Simulation summary

[r2SCAN] Y₄IrPd₃ intermetallic (P4/mmm): mean atoms-in-molecules (AIM) basin volume for Y = 15.0 Å³, mean atoms-in-molecules (AIM) basin volume for Ir = 27.8 Å³, mean atoms-in-molecules (AIM) basin volume for Pd = 26.7 Å³